DFT results

* HfZr5N6 in C2/m, compare: mixture: RPBE against the same mixture relaxed again energy in RPBE above the mixture of its competing phases 13 meV per atom